Task: estimate the r2SCAN result for Ga7CuBa2 in P4mm.
Answer: bare Drude plasma energy 4.65 eV, smallest eigenvalue of the unscreened plasma frequency tensor 3.12 eV, lowest bulk plasmon energy 12.05 eV, −ε′/ε″ (633 nm) 0.15, fraction of incident sunlight absorbed by an opaque specimen 38 % and luminous transmittance of a 10 nm thick film 21 %

Task: estimate the r2SCAN+rVV10 result for SnSbSe3 in P21/m.
Answer: bare Drude plasma energy 2.58 eV, smallest eigenvalue of the unscreened plasma frequency tensor 2.45 eV, lowest bulk plasmon energy 17.20 eV, fraction of incident sunlight absorbed by an opaque specimen 56 %, luminous transmittance of a 10 nm thick film 22 % and width of the hyperbolic frequency range 0.00 eV

Q: What does r2SCAN give for Ni4SrP2 in Cmmm?
A: The bare Drude plasma energy is 4.03 eV, the smallest eigenvalue of the unscreened plasma frequency tensor is 3.54 eV, the lowest bulk plasmon energy is 15.85 eV, the −ε′/ε″ (633 nm) is 0.23, the fraction of incident sunlight absorbed by an opaque specimen is 42 % and the luminous transmittance of a 10 nm thick film is 33 %.

Task: estimate the r2SCAN result for Y4AsPSe2 in P2/m.
Answer: bare Drude plasma energy 4.51 eV, smallest eigenvalue of the unscreened plasma frequency tensor 4.00 eV, lowest bulk plasmon energy 1.76 eV, extent of the optically clear region above the plasmon energy 0.40 eV, fraction of incident sunlight absorbed by an opaque specimen 55 % and luminous transmittance of a 10 nm thick film 78 %

Q: What does r2SCAN give for Mg11Ca3 in Immm?
A: The bare Drude plasma energy is 4.40 eV, the smallest eigenvalue of the unscreened plasma frequency tensor is 4.17 eV, the lowest bulk plasmon energy is 10.00 eV, the −ε′/ε″ (633 nm) is 1.6, the fraction of incident sunlight absorbed by an opaque specimen is 20 % and the luminous transmittance of a 10 nm thick film is 34 %.

Q: What does r2SCAN give for ZrScAs2 in P4/mmm?
A: The bare Drude plasma energy is 4.94 eV, the smallest eigenvalue of the unscreened plasma frequency tensor is 4.83 eV, the lowest bulk plasmon energy is 18.04 eV, the fraction of incident sunlight absorbed by an opaque specimen is 54 %, the luminous transmittance of a 10 nm thick film is 39 % and the width of the hyperbolic frequency range is 0.00 eV.

Task: estimate the r2SCAN result for Mg2Au8Sn in Immm.
Answer: bare Drude plasma energy 5.80 eV, smallest eigenvalue of the unscreened plasma frequency tensor 4.81 eV, −ε′/ε″ (633 nm) 0.87, fraction of incident sunlight absorbed by an opaque specimen 25 %, luminous transmittance of a 10 nm thick film 24 % and width of the hyperbolic frequency range 0.00 eV

Task: estimate the r2SCAN result for Co4Ni in Immm.
Answer: bare Drude plasma energy 7.28 eV, smallest eigenvalue of the unscreened plasma frequency tensor 7.08 eV, lowest bulk plasmon energy 12.07 eV, −ε′/ε″ (633 nm) 0.57, fraction of incident sunlight absorbed by an opaque specimen 28 % and luminous transmittance of a 10 nm thick film 23 %

Task: estimate the r2SCAN result for Ti5Si2P2 in Cmce.
Answer: bare Drude plasma energy 2.02 eV, smallest eigenvalue of the unscreened plasma frequency tensor 1.73 eV, lowest bulk plasmon energy 19.37 eV, fraction of incident sunlight absorbed by an opaque specimen 46 %, luminous transmittance of a 10 nm thick film 31 % and width of the hyperbolic frequency range 0.00 eV

Q: What does r2SCAN give for V2CoIr2CuAl2 in P-4m2?
A: The bare Drude plasma energy is 1.99 eV, the smallest eigenvalue of the unscreened plasma frequency tensor is 1.82 eV, the lowest bulk plasmon energy is 19.36 eV, the fraction of incident sunlight absorbed by an opaque specimen is 47 %, the luminous transmittance of a 10 nm thick film is 23 % and the width of the hyperbolic frequency range is 0.00 eV.

Task: estimate the r2SCAN result for AgPd3Zr8 in P4/mmm.
Answer: bare Drude plasma energy 3.92 eV, smallest eigenvalue of the unscreened plasma frequency tensor 3.18 eV, lowest bulk plasmon energy 12.71 eV, −ε′/ε″ (633 nm) 0.20, fraction of incident sunlight absorbed by an opaque specimen 38 % and luminous transmittance of a 10 nm thick film 18 %

Task: estimate the r2SCAN result for Ni3Hf4P8 in P-4m2.
Answer: bare Drude plasma energy 4.07 eV, smallest eigenvalue of the unscreened plasma frequency tensor 1.77 eV, lowest bulk plasmon energy 20.44 eV, −ε′/ε″ (633 nm) 0.07, fraction of incident sunlight absorbed by an opaque specimen 41 % and luminous transmittance of a 10 nm thick film 25 %